Calculated properties

Q: What does r2SCAN meta-GGA give for Pt₃Rh₂Sc₄ (space group C2/m, No. 12)?
A: The reflectivity (450 nm) is 42 %, the reflectivity (550 nm) is 48 %, the reflectivity (633 nm) is 52 % and the reflectivity (650 nm) is 52 %.

Q: What does r2SCAN meta-GGA give for AuCuY (space group Cmcm, No. 63)?
A: The reflectivity (450 nm) is 47 %, the reflectivity (550 nm) is 44 %, the reflectivity (633 nm) is 46 % and the reflectivity (650 nm) is 48 %.

Task: estimate the r2SCAN+rVV10 result for gold diantimonide (space group Cmcm, No. 63).
Answer: reflectivity (450 nm) 83 %, reflectivity (550 nm) 86 %, reflectivity (633 nm) 86 % and reflectivity (650 nm) 86 %

Task: estimate the r2SCAN meta-GGA result for Ir₂NiLa₂ (space group Immm, No. 71).
Answer: reflectivity (450 nm) 54 %, reflectivity (550 nm) 55 %, reflectivity (633 nm) 57 % and reflectivity (650 nm) 58 %

Q: What does r2SCAN meta-GGA give for GaPd₃Mg₃ (space group R3̄m, No. 166)?
A: The reflectivity (450 nm) is 41 %, the reflectivity (550 nm) is 71 %, the reflectivity (633 nm) is 79 % and the reflectivity (650 nm) is 79 %.

Task: estimate the r2SCAN meta-GGA result for Pd2Au3In (space group Fddd).
Answer: reflectivity (450 nm) 46 %, reflectivity (550 nm) 54 %, reflectivity (633 nm) 61 % and reflectivity (650 nm) 62 %

Q: What does r2SCAN meta-GGA give for SnRh₄Sb (space group Cmcm, No. 63)?
A: The reflectivity (450 nm) is 51 %, the reflectivity (550 nm) is 62 %, the reflectivity (633 nm) is 62 % and the reflectivity (650 nm) is 61 %.

Task: estimate the r2SCAN meta-GGA result for SnPd₃Mg₂ (space group Cmmm, No. 65).
Answer: reflectivity (450 nm) 42 %, reflectivity (550 nm) 49 %, reflectivity (633 nm) 64 % and reflectivity (650 nm) 68 %

Task: estimate the r2SCAN meta-GGA result for Ni₃Zr₂Si (space group R3̄m, No. 166).
Answer: reflectivity (450 nm) 53 %, reflectivity (550 nm) 52 %, reflectivity (633 nm) 59 % and reflectivity (650 nm) 60 %

Q: What does r2SCAN meta-GGA give for Pd₆Ba₂GeTe (space group C2/m, No. 12)?
A: The reflectivity (450 nm) is 48 %, the reflectivity (550 nm) is 49 %, the reflectivity (633 nm) is 47 % and the reflectivity (650 nm) is 46 %.

Q: What does r2SCAN meta-GGA give for CaAg3Sn3 (space group R-3)?
A: The reflectivity (450 nm) is 65 %, the reflectivity (550 nm) is 63 %, the reflectivity (633 nm) is 66 % and the reflectivity (650 nm) is 66 %.

Task: estimate the r2SCAN meta-GGA result for CuPd₄Ba₂Ge₃ (space group P4̄m2, No. 115).
Answer: reflectivity (450 nm) 34 %, reflectivity (550 nm) 51 %, reflectivity (633 nm) 56 % and reflectivity (650 nm) 57 %

Task: estimate the r2SCAN meta-GGA result for NiFeTa₄ (space group I422, No. 97).
Answer: reflectivity (450 nm) 58 %, reflectivity (550 nm) 59 %, reflectivity (633 nm) 59 % and reflectivity (650 nm) 59 %

Q: What does r2SCAN meta-GGA give for Ag₆CaBa₂ (space group P6/mmm, No. 191)?
A: The reflectivity (450 nm) is 56 %, the reflectivity (550 nm) is 61 %, the reflectivity (633 nm) is 61 % and the reflectivity (650 nm) is 60 %.

Task: estimate the r2SCAN meta-GGA result for Ca6Au2Ga (space group Fmmm).
Answer: reflectivity (450 nm) 58 %, reflectivity (550 nm) 74 %, reflectivity (633 nm) 74 % and reflectivity (650 nm) 74 %

Q: What does r2SCAN meta-GGA give for Ni₉ScSb₂ (space group P4/mmm, No. 123)?
A: The reflectivity (450 nm) is 49 %, the reflectivity (550 nm) is 59 %, the reflectivity (633 nm) is 64 % and the reflectivity (650 nm) is 65 %.

Q: What does r2SCAN+rVV10 give for La₇C₂Bi₃ (space group Cmmm, No. 65)?
A: The reflectivity (450 nm) is 44 %, the reflectivity (550 nm) is 40 %, the reflectivity (633 nm) is 39 % and the reflectivity (650 nm) is 39 %.

Task: estimate the r2SCAN meta-GGA result for Nb₃Zr₄ (space group P2₁/m, No. 11).
Answer: reflectivity (450 nm) 51 %, reflectivity (550 nm) 52 %, reflectivity (633 nm) 60 % and reflectivity (650 nm) 62 %

Task: estimate the r2SCAN meta-GGA result for SnInZn₂Ir₄ (space group P4/mmm, No. 123).
Answer: reflectivity (450 nm) 46 %, reflectivity (550 nm) 51 %, reflectivity (633 nm) 49 % and reflectivity (650 nm) 49 %

Task: estimate the r2SCAN meta-GGA result for Pt₆Y₂Si (space group C2/m, No. 12).
Answer: reflectivity (450 nm) 54 %, reflectivity (550 nm) 55 %, reflectivity (633 nm) 58 % and reflectivity (650 nm) 59 %

Q: What does r2SCAN meta-GGA give for Ga₂NiSr₂ (space group C2/m, No. 12)?
A: The reflectivity (450 nm) is 48 %, the reflectivity (550 nm) is 55 %, the reflectivity (633 nm) is 58 % and the reflectivity (650 nm) is 59 %.

Q: What does r2SCAN meta-GGA give for Au₅Sb (space group P6̄2m, No. 189)?
A: The reflectivity (450 nm) is 59 %, the reflectivity (550 nm) is 69 %, the reflectivity (633 nm) is 73 % and the reflectivity (650 nm) is 74 %.

Q: What does r2SCAN meta-GGA give for Nb₂Ti₃C₄ (space group C2/m, No. 12)?
A: The reflectivity (450 nm) is 47 %, the reflectivity (550 nm) is 51 %, the reflectivity (633 nm) is 50 % and the reflectivity (650 nm) is 50 %.

Task: estimate the r2SCAN meta-GGA result for InNi₂La₄Ge₄ (space group C2/m, No. 12).
Answer: reflectivity (450 nm) 49 %, reflectivity (550 nm) 50 %, reflectivity (633 nm) 53 % and reflectivity (650 nm) 53 %

Q: What does r2SCAN meta-GGA give for VZn6 (space group Fm-3m)?
A: The reflectivity (450 nm) is 45 %, the reflectivity (550 nm) is 41 %, the reflectivity (633 nm) is 45 % and the reflectivity (650 nm) is 46 %.

Task: estimate the r2SCAN meta-GGA result for PtLa₂O₄ (space group I4/mmm, No. 139).
Answer: reflectivity (450 nm) 18 %, reflectivity (550 nm) 17 %, reflectivity (633 nm) 17 % and reflectivity (650 nm) 17 %

Q: What does r2SCAN meta-GGA give for InAu₆Ba₂Ge (space group C2/m, No. 12)?
A: The reflectivity (450 nm) is 58 %, the reflectivity (550 nm) is 59 %, the reflectivity (633 nm) is 62 % and the reflectivity (650 nm) is 64 %.

Task: estimate the r2SCAN meta-GGA result for Al₃Pd₇ (space group C2/m, No. 12).
Answer: reflectivity (450 nm) 57 %, reflectivity (550 nm) 60 %, reflectivity (633 nm) 61 % and reflectivity (650 nm) 61 %

Task: estimate the r2SCAN meta-GGA result for AlCuMg₁₄ (space group P6̄m2, No. 187).
Answer: reflectivity (450 nm) 89 %, reflectivity (550 nm) 89 %, reflectivity (633 nm) 89 % and reflectivity (650 nm) 89 %

Q: What does r2SCAN meta-GGA give for YAgAuZn (space group F-43m)?
A: The reflectivity (450 nm) is 35 %, the reflectivity (550 nm) is 65 %, the reflectivity (633 nm) is 73 % and the reflectivity (650 nm) is 74 %.

Q: What does r2SCAN meta-GGA give for Sr₄GeSi₃ (space group Pmm2, No. 25)?
A: The reflectivity (450 nm) is 39 %, the reflectivity (550 nm) is 41 %, the reflectivity (633 nm) is 35 % and the reflectivity (650 nm) is 34 %.

Task: estimate the r2SCAN meta-GGA result for Sr3Pd2In9 (space group Immm).
Answer: reflectivity (450 nm) 58 %, reflectivity (550 nm) 58 %, reflectivity (633 nm) 61 % and reflectivity (650 nm) 62 %